Computed values

Q: What does r2SCAN give for fluoborite (Mg3(BO3)F3) (calculated at 300 K)?
A: The single-grain lattice thermal conductivity κl (a axis, 100 nm grain) is 5.8 W/(m K), the intragranular κ_lat along the b axis (grain size 100 nm) is 5.8 W/(m K) and the grain-interior phonon thermal conductivity parallel to c at 100 nm grain size is 17 W/(m K).

Task: estimate the r2SCAN result for LaInS3 (Pnma) (at 600 K).
Answer: single-grain lattice thermal conductivity κl (a axis, 100 nm grain) 0.81 W/(m K), intragranular κ_lat along the b axis (grain size 100 nm) 1.1 W/(m K) and grain-interior phonon thermal conductivity parallel to c at 100 nm grain size 0.88 W/(m K)

Q: What does r²SCAN+rVV10 give for CmHCl2 (R3m) (calculated at 600 K)?
A: The single-grain lattice thermal conductivity κl (a axis, 100 nm grain) is 4.2 W/(m K), the intragranular κ_lat along the b axis (grain size 100 nm) is 4.2 W/(m K) and the grain-interior phonon thermal conductivity parallel to c at 100 nm grain size is 0.40 W/(m K).

Task: estimate the r2SCAN result for CuNbO3F (P-1) (calculated at 300 K).
Answer: single-grain lattice thermal conductivity κl (a axis, 100 nm grain) 5.7 W/(m K), intragranular κ_lat along the b axis (grain size 100 nm) 3.8 W/(m K) and grain-interior phonon thermal conductivity parallel to c at 100 nm grain size 5.9 W/(m K)

Task: estimate the r²SCAN+rVV10 result for ordered Rb0.5K0.5NaS (P4mm) (calculated at 300 K).
Answer: single-grain lattice thermal conductivity κl (a axis, 100 nm grain) 1.6 W/(m K), intragranular κ_lat along the b axis (grain size 100 nm) 1.6 W/(m K) and grain-interior phonon thermal conductivity parallel to c at 100 nm grain size 0.98 W/(m K)

Task: estimate the r2SCAN result for BeCdGe2P4 (I-4) (calculated at 600 K).
Answer: single-grain lattice thermal conductivity κl (a axis, 100 nm grain) 4.3 W/(m K), intragranular κ_lat along the b axis (grain size 100 nm) 4.3 W/(m K) and grain-interior phonon thermal conductivity parallel to c at 100 nm grain size 3.2 W/(m K)

Q: What does r2SCAN give for perovskite NaSbO3 (Pnma) (calculated at 300 K)?
A: The single-grain lattice thermal conductivity κl (a axis, 100 nm grain) is 5.9 W/(m K), the intragranular κ_lat along the b axis (grain size 100 nm) is 6.0 W/(m K) and the grain-interior phonon thermal conductivity parallel to c at 100 nm grain size is 6.3 W/(m K).

Task: estimate the r2SCAN result for Cu2CdSnSe3S (Cm) (at 300 K).
Answer: single-grain lattice thermal conductivity κl (a axis, 100 nm grain) 2.2 W/(m K), intragranular κ_lat along the b axis (grain size 100 nm) 2.1 W/(m K) and grain-interior phonon thermal conductivity parallel to c at 100 nm grain size 1.9 W/(m K)

Q: What does r2SCAN give for BaPtV2O8 (P-3) (calculated at 600 K)?
A: The single-grain lattice thermal conductivity κl (a axis, 100 nm grain) is 1.4 W/(m K), the intragranular κ_lat along the b axis (grain size 100 nm) is 1.4 W/(m K) and the grain-interior phonon thermal conductivity parallel to c at 100 nm grain size is 1.1 W/(m K).

Q: What does r²SCAN+rVV10 give for PtSnS4 (C2/m) (calculated at 600 K)?
A: The single-grain lattice thermal conductivity κl (a axis, 100 nm grain) is 0.96 W/(m K), the intragranular κ_lat along the b axis (grain size 100 nm) is 12 W/(m K) and the grain-interior phonon thermal conductivity parallel to c at 100 nm grain size is 9.8 W/(m K).

Task: estimate the r²SCAN+rVV10 result for Pt2GeO6 (C2/m) (at 600 K).
Answer: single-grain lattice thermal conductivity κl (a axis, 100 nm grain) 9.4 W/(m K), intragranular κ_lat along the b axis (grain size 100 nm) 29 W/(m K) and grain-interior phonon thermal conductivity parallel to c at 100 nm grain size 7.6 W/(m K)

Q: What does r2SCAN give for ordered Ba0.5Sr0.5ZnF4 (I-4) (calculated at 300 K)?
A: The single-grain lattice thermal conductivity κl (a axis, 100 nm grain) is 1.2 W/(m K), the intragranular κ_lat along the b axis (grain size 100 nm) is 1.2 W/(m K) and the grain-interior phonon thermal conductivity parallel to c at 100 nm grain size is 1.0 W/(m K).